DFT results

compound  symmetry  system  method  remark  result
Mg2Si2As3P  C2  Al on Si's site, in the growth that favours it most  r²SCAN with HSE06 band edges  -  formation energy with Fermi level at valence band top (charge +1) 1.70 eV; formation energy with Fermi level at valence band top (charge 0) 1.36 eV; formation energy with Fermi level at valence band top (charge -1) 1.40 eV
Ca₂SiB₂O₇  P4̄2₁m  O vacancy, 8f (0.08, 0.18, 0.81), growth conditions giving the lowest defect formation energy  r²SCAN with HSE06 band edges  further charges may be stable  formation energy with Fermi level at valence band top (charge +2) -5.50 eV; formation energy with Fermi level at valence band top (charge +1) -1.40 eV; formation energy with Fermi level at valence band top (charge 0) 1.66 eV; formation energy with Fermi level at valence band top (charge -1) 7.84 eV; formation energy with Fermi level at valence band top (charge -2) 14.36 eV
Cu2MoSe4  P-42m  Mo on Se's site, in the growth that favours it most  r²SCAN+rVV10 with HSE06 band edges  -  formation energy with Fermi level at valence band top (charge 0) 5.32 eV; formation energy with Fermi level at valence band top (charge -1) 6.50 eV; formation energy with Fermi level at valence band top (charge -2) 8.33 eV
Al₄CO₄  Cmc2₁  N replacing O, 4a site at x = 0, y = 0.2, z = 0.84, growth conditions giving the lowest defect formation energy  r²SCAN with HSE06 band edges  -  formation energy with Fermi level at valence band top (charge +1) 2.06 eV; formation energy with Fermi level at valence band top (charge 0) 2.60 eV; formation energy with Fermi level at valence band top (charge -1) 4.90 eV
MgCu₂SiTe₃S  Cm  Si vacancy, under the most favorable growth conditions for the defect  r²SCAN+rVV10 with HSE06 band edges  -  formation energy with Fermi level at valence band top (charge -4) 7.41 eV
antifluorite Mg₂Ge  -  Ge vacancy, under the most favorable growth conditions for the defect  r²SCAN with HSE06 band edges  further charges may be stable  formation energy with Fermi level at valence band top (charge +2) 1.50 eV; formation energy with Fermi level at valence band top (charge +1) 1.97 eV; formation energy with Fermi level at valence band top (charge 0) 2.48 eV
h-InYO₃  -  O vacancy, 6c site (0.31, 0, 0.1), most favorable growth conditions for this defect  r²SCAN with HSE06 band edges  further charges may be stable  formation energy with Fermi level at valence band top (charge +2) -3.92 eV; formation energy with Fermi level at valence band top (charge +1) -1.13 eV; formation energy with Fermi level at valence band top (charge 0) 1.73 eV
BeZn₃S₄  I4̄2m  Be vacancy, under the most favorable growth conditions for the defect  r²SCAN with HSE06 band edges  further charges may be stable  formation energy with Fermi level at valence band top (charge +4) 2.32 eV; formation energy with Fermi level at valence band top (charge +3) 1.69 eV; formation energy with Fermi level at valence band top (charge +2) 1.60 eV; formation energy with Fermi level at valence band top (charge 0) 2.59 eV; formation energy with Fermi level at valence band top (charge -1) 3.37 eV; formation energy with Fermi level at valence band top (charge -2) 4.75 eV
ZnMg₃O₄  Cm  Co replacing Mg, 2a site at x = 0.25, y = 0, z = 0.92, growth conditions giving the lowest defect formation energy  r²SCAN with HSE06 band edges  -  formation energy with Fermi level at valence band top (charge +2) -2.25 eV; formation energy with Fermi level at valence band top (charge +1) -1.86 eV; formation energy with Fermi level at valence band top (charge 0) 0.10 eV
BaGeTeO₆  P312  Sb replacing Te, under the most favorable growth conditions for the defect  r²SCAN with HSE06 band edges  further charges may be stable  formation energy with Fermi level at valence band top (charge +1) 1.86 eV; formation energy with Fermi level at valence band top (charge 0) 1.70 eV; formation energy with Fermi level at valence band top (charge -1) 3.54 eV
MgCu₂GeTe₄  I4̄2m  Mg vacancy, under the most favorable growth conditions for the defect  r²SCAN+rVV10 with HSE06 band edges  further charges may be stable  formation energy with Fermi level at valence band top (charge 0) 1.34 eV; formation energy with Fermi level at valence band top (charge -1) 1.38 eV; formation energy with Fermi level at valence band top (charge -2) 1.56 eV
InSiSe₃  P3̄1m  H interstitial defect, under the most favorable growth conditions for the defect  r²SCAN+rVV10 with HSE06 band edges  -  formation energy with Fermi level at valence band top (charge +1) 0.31 eV; formation energy with Fermi level at valence band top (charge -1) 3.04 eV
Ca₂SrP₂  P3̄m1  Sr self-interstitial, under the most favorable growth conditions for the defect  r²SCAN+rVV10 with HSE06 band edges  further charges may be stable  formation energy with Fermi level at valence band top (charge +2) -2.06 eV; formation energy with Fermi level at valence band top (charge +1) 0.01 eV; formation energy with Fermi level at valence band top (charge 0) 2.27 eV
Ba2ScSbO6  Fm-3m  Mn on Sc's site, in the growth that favours it most  r²SCAN with HSE06 band edges  -  formation energy with Fermi level at valence band top (charge +4) -1.77 eV
brannerite-type ZnV2O6  C2/m  V vacancy, in the growth that favours it most  r²SCAN with HSE06 band edges  further charges may be stable  formation energy with Fermi level at valence band top (charge -5) 17.14 eV
Mo₄Y₂O₁₅  P2₁/c  H interstitial defect, under the most favorable growth conditions for the defect  r²SCAN with HSE06 band edges  further charges may be stable  formation energy with Fermi level at valence band top (charge +1) -2.44 eV; formation energy with Fermi level at valence band top (charge 0) 0.50 eV; formation energy with Fermi level at valence band top (charge -1) 5.90 eV
Mg₂BO₃F  Pnma  Be replacing B, under the most favorable growth conditions for the defect  r²SCAN with HSE06 band edges  -  formation energy with Fermi level at valence band top (charge 0) 2.19 eV; formation energy with Fermi level at valence band top (charge -1) 4.05 eV
CsGaSe3  P21/c  F on Se's site, site 4e at 0.5 0.67 0.69, in the growth that favours it most  r²SCAN+rVV10 with HSE06 band edges  further charges may be stable  formation energy with Fermi level at valence band top (charge +1) 0.22 eV; formation energy with Fermi level at valence band top (charge 0) 1.47 eV; formation energy with Fermi level at valence band top (charge -1) 2.65 eV
ZnInGaO4  R3m  Ti on Ga's site, in the growth that favours it most  r²SCAN with HSE06 band edges  further charges may be stable  formation energy with Fermi level at valence band top (charge 0) 0.40 eV
MgGeN2  I-42d  N vacancy, in equilibrium with the phases into which the crystal would decompose  r²SCAN with HSE06 band edges  -  formation energy with Fermi level at valence band top (charge +3) -1.02 eV; formation energy with Fermi level at valence band top (charge +2) -0.74 eV; formation energy with Fermi level at valence band top (charge +1) -0.31 eV; formation energy with Fermi level at valence band top (charge 0) 2.40 eV; formation energy with Fermi level at valence band top (charge -1) 5.68 eV
1T-HfS2  P-3m1  Hf vacancy, in the growth that favours it most  r²SCAN+rVV10 with HSE06 band edges  -  formation energy with Fermi level at valence band top (charge -4) 7.65 eV
TiSr₂O₃F₂  P4/nmm  F-on-O antisite defect, Wyckoff position 4f (0.75, 0.25, 0.29), growth conditions most favorable for the defect  r²SCAN with HSE06 band edges  further charges may be stable  formation energy with Fermi level at valence band top (charge +1) -2.72 eV; formation energy with Fermi level at valence band top (charge 0) 0.54 eV
Ca₂GeSiN₄  I4̄  Ge vacancy, μi fixed by the host's decomposition phases  r²SCAN with HSE06 band edges  further charges may be stable  formation energy with Fermi level at valence band top (charge -2) 10.78 eV; formation energy with Fermi level at valence band top (charge -3) 12.67 eV; formation energy with Fermi level at valence band top (charge -4) 15.37 eV
Al₂CuAgO₄  P6̄m2  Ag vacancy, under the most favorable growth conditions for the defect  r²SCAN with HSE06 band edges  further charges may be stable  formation energy with Fermi level at valence band top (charge -1) 1.29 eV
Y4N2S3  Pnnm  O on N's site, in the growth that favours it most  r²SCAN with HSE06 band edges  further charges may be stable  formation energy with Fermi level at valence band top (charge +1) -1.94 eV; formation energy with Fermi level at valence band top (charge 0) 0.13 eV
SnB₂O₃F₂  P31m  O-on-F antisite defect, under the most favorable growth conditions for the defect  r²SCAN+rVV10 with HSE06 band edges  -  formation energy with Fermi level at valence band top (charge +1) 1.75 eV; formation energy with Fermi level at valence band top (charge 0) 2.10 eV; formation energy with Fermi level at valence band top (charge -1) 3.15 eV
GaInN₂  Pmc2₁  H interstitial defect, under the most favorable growth conditions for the defect  r²SCAN with HSE06 band edges  -  formation energy with Fermi level at valence band top (charge +1) -0.10 eV; formation energy with Fermi level at valence band top (charge 0) 1.48 eV
Ti2Pd2AlSb  I-42d  Te on Sb's site, in the growth that favours it most  r²SCAN with HSE06 band edges  further charges may be stable  formation energy with Fermi level at valence band top (charge +1) 0.21 eV; formation energy with Fermi level at valence band top (charge 0) 1.06 eV
Cd₃TeS₂  Fdd2  In replacing Cd, 16b lattice site, (x, y, z) = (0.02, 0.08, 0.51), growth limit where this defect forms most easily  r²SCAN+rVV10 with HSE06 band edges  -  formation energy with Fermi level at valence band top (charge +1) -1.20 eV; formation energy with Fermi level at valence band top (charge 0) 0.45 eV; formation energy with Fermi level at valence band top (charge -1) 2.86 eV
HfBaN₂  P4/nmm  N self-interstitial, under the most favorable growth conditions for the defect  r²SCAN with HSE06 band edges  further charges may be stable  formation energy with Fermi level at valence band top (charge +1) 1.48 eV; formation energy with Fermi level at valence band top (charge 0) 2.58 eV; formation energy with Fermi level at valence band top (charge -1) 3.89 eV; formation energy with Fermi level at valence band top (charge -2) 6.67 eV; formation energy with Fermi level at valence band top (charge -3) 8.80 eV
BiMg₂O₆P  Pnma  H interstitial defect, under the most favorable growth conditions for the defect  r²SCAN with HSE06 band edges  -  formation energy with Fermi level at valence band top (charge +1) -1.61 eV; formation energy with Fermi level at valence band top (charge -1) 5.66 eV
BaZnBO₃F  P6̄  O vacancy, under the most favorable growth conditions for the defect  r²SCAN with HSE06 band edges  further charges may be stable  formation energy with Fermi level at valence band top (charge +2) -3.61 eV; formation energy with Fermi level at valence band top (charge +1) -0.29 eV; formation energy with Fermi level at valence band top (charge 0) 2.27 eV